DFT results

| Formula | Space group | Case | Functional | Result |
|---|---|---|---|---|
| BaBiAlS4 | P21/m | electrons | HSE06+SOC | Seebeck coefficient at room temperature and a carrier concentration of 1e+18 cm⁻³ -684 μV K⁻¹; Seebeck coefficient at room temperature and a carrier concentration of 1e+19 cm⁻³ -486 μV K⁻¹; Seebeck coefficient at room temperature and a carrier concentration of 1e+20 cm⁻³ -291 μV K⁻¹; Seebeck coefficient at room temperature and a carrier concentration of 1e+21 cm⁻³ -103 μV K⁻¹ |
| Ba3GdTiS6 | R-3c | - | r2SCAN+rVV10 | effective mass of electrons 2.70 m_0 |
| NaMg3(HAsO4)2(AsO4) | C2/c | - | r2SCAN | computed smallest valence-to-conduction band separation at the same k-point 4.54 eV |
| Ca4PdPt2Ag | R-3m | - | r2SCAN | ΔEf -0.74 eV/atom |